Simulation summary

[DFT-r2SCAN] NaDyS2 in R-3m: rms vibrational amplitude of sodium in the c direction at 298 K = 0.121 Å, square root of the mean-square displacement (MSD) of Na along an axis normal to c at 298 K = 0.134 Å, rms vibrational amplitude of dysprosium in the c direction at 298 K = 0.097 Å, square root of the mean-square displacement (MSD) of Dy along an axis normal to c at 298 K = 0.078 Å, rms vibrational amplitude of sulfur in the c direction at 298 K = 0.092 Å, square root of the mean-square displacement (MSD) of S along an axis normal to c at 298 K = 0.087 Å
[r²SCAN+rVV10] K3BP2 in C2/c: P a-axis RMS displacement at 298 K = 0.143 Å, rms vibrational amplitude of P in the b direction at 298 K = 0.170 Å, rms vibrational amplitude of phosphorus in the c direction at 298 K = 0.139 Å
[DFT-r2SCAN] RbBa2(N3)5 in P2/c: N a-axis RMS displacement at 298 K = 0.160 Å, rms vibrational amplitude of N in the b direction at 298 K = 0.151 Å, rms vibrational amplitude of nitrogen in the c direction at 298 K = 0.150 Å
[DFT-r2SCAN] scheelite-type potassium perrhenate: rms vibrational amplitude of potassium in the c direction at 298 K = 0.133 Å, square root of the mean-square displacement (MSD) of K along an axis normal to c at 298 K = 0.143 Å, rms vibrational amplitude of rhenium in the c direction at 298 K = 0.124 Å, square root of the mean-square displacement (MSD) of Re along an axis normal to c at 298 K = 0.117 Å, rms vibrational amplitude of oxygen in the c direction at 298 K = 0.153 Å, square root of the mean-square displacement (MSD) of O along an axis normal to c at 298 K = 0.149 Å
[r²SCAN+U] ZnMnP2O7 in P21/c: P a-axis RMS displacement at 298 K = 0.065 Å, rms vibrational amplitude of P in the b direction at 298 K = 0.068 Å, rms vibrational amplitude of phosphorus in the c direction at 298 K = 0.070 Å, O a-axis RMS displacement at 298 K = 0.092 Å, rms vibrational amplitude of O in the b direction at 298 K = 0.090 Å, rms vibrational amplitude of oxygen in the c direction at 298 K = 0.101 Å
[r²SCAN+U] Sr3YCr2O8 in P1: Cr a-axis RMS displacement at 298 K = 0.053 Å, rms vibrational amplitude of Cr in the b direction at 298 K = 0.053 Å, rms vibrational amplitude of chromium in the c direction at 298 K = 0.065 Å, O a-axis RMS displacement at 298 K = 0.084 Å, rms vibrational amplitude of O in the b direction at 298 K = 0.086 Å, rms vibrational amplitude of oxygen in the c direction at 298 K = 0.081 Å
[DFT-r2SCAN] Ca3AlP3 in Pnma: Ca a-axis RMS displacement at 298 K = 0.100 Å, rms vibrational amplitude of Ca in the b direction at 298 K = 0.094 Å, rms vibrational amplitude of calcium in the c direction at 298 K = 0.100 Å, Al a-axis RMS displacement at 298 K = 0.089 Å, rms vibrational amplitude of Al in the b direction at 298 K = 0.084 Å, rms vibrational amplitude of aluminum in the c direction at 298 K = 0.086 Å
[DFT-r2SCAN] K2Li(NH2)3 in P42/m: rms vibrational amplitude of potassium in the c direction at 298 K = 0.165 Å, square root of the mean-square displacement (MSD) of K along an axis normal to c at 298 K = 0.153 Å, rms vibrational amplitude of lithium in the c direction at 298 K = 0.157 Å, square root of the mean-square displacement (MSD) of Li along an axis normal to c at 298 K = 0.147 Å, rms vibrational amplitude of nitrogen in the c direction at 298 K = 0.160 Å, square root of the mean-square displacement (MSD) of N along an axis normal to c at 298 K = 0.156 Å